RhSbS3 (Pnma), at 300 kelvin by r2SCAN -> median phonon group velocity (heat-carrying modes, minimum-κ direction) 1.5 km/s, median lifetime of heat-carrying phonons along the direction of lowest thermal conductivity 25 ps
HfGeS4 (Cmc21), at 600 kelvin by r²SCAN+rVV10 -> median phonon group velocity (heat-carrying modes, minimum-κ direction) 1.3 km/s, median lifetime of heat-carrying phonons along the direction of lowest thermal conductivity 37 ps
ScP2S6 (R3), at 300 kelvin by r²SCAN+rVV10 -> median phonon group velocity (heat-carrying modes, κ_max direction) 1.9 km/s, median heat-carrier lifetime in the most thermally conductive direction 12 ps
SrTm2O4 (Pnma), at 300 kelvin by r2SCAN -> median phonon group velocity (heat-carrying modes, minimum-κ direction) 2.1 km/s, median lifetime of heat-carrying phonons along the direction of lowest thermal conductivity 20 ps
Yb(OH)2Cl (Pnma), at 300 kelvin by r²SCAN+rVV10 -> median phonon group velocity (heat-carrying modes, minimum-κ direction) 1.8 km/s
La2RhCuAs2O2 (P-4m2), at 300 kelvin by r2SCAN -> median phonon group velocity (heat-carrying modes, minimum-κ direction) 1.9 km/s, median lifetime of heat-carrying phonons along the direction of lowest thermal conductivity 13 ps
La3NS3 (Pnma), at 300 kelvin by r2SCAN -> median phonon group velocity (heat-carrying modes, minimum-κ direction) 1.3 km/s, median lifetime of heat-carrying phonons along the direction of lowest thermal conductivity 12 ps
Cu3CdTi4O12 (Im-3), at 300 K by r2SCAN -> median group velocity of heat-carrying phonons 2.8 km/s
AgCrO2F2 (P21/m), at 300 kelvin by r²SCAN+U -> median phonon group velocity (heat-carrying modes, minimum-κ direction) 1.4 km/s, median lifetime of heat-carrying phonons along the direction of lowest thermal conductivity 3.5 ps
RbAu(IO3)4 (C2), at 600 kelvin by r2SCAN -> median phonon group velocity (heat-carrying modes, κ_max direction) 1.2 km/s, median heat-carrier lifetime in the most thermally conductive direction 2.6 ps
ThPo2Br2 (C2/m), at 300 kelvin by r²SCAN+rVV10 -> median phonon group velocity (heat-carrying modes, minimum-κ direction) 0.72 km/s, median lifetime of heat-carrying phonons along the direction of lowest thermal conductivity 12 ps
Nb3SeI3Br4 (P3m1), at 600 kelvin by r²SCAN+rVV10 -> median phonon group velocity (heat-carrying modes, minimum-κ direction) 1.3 km/s, median lifetime of heat-carrying phonons along the direction of lowest thermal conductivity 16 ps
LuTiO3Cl (C2/m), at 300 kelvin by r2SCAN -> median phonon group velocity (heat-carrying modes, κ_max direction) 2.2 km/s, median heat-carrier lifetime in the most thermally conductive direction 5.4 ps
MnGeSe4 (P2/m), at 300 K by r²SCAN+rVV10 -> median phonon group velocity (heat-carrying modes, minimum-κ direction) 1.2 km/s, median lifetime of heat-carrying phonons along the direction of lowest thermal conductivity 52 ps
KGdGeS4 (P21), at 600 kelvin by r²SCAN+rVV10 -> median phonon group velocity (heat-carrying modes, minimum-κ direction) 1.1 km/s, median lifetime of heat-carrying phonons along the direction of lowest thermal conductivity 5.9 ps
MnCrSb2O8 (Cmmm), at 600 K by r²SCAN+U -> median phonon group velocity (heat-carrying modes, minimum-κ direction) 2.7 km/s, median lifetime of heat-carrying phonons along the direction of lowest thermal conductivity 5.9 ps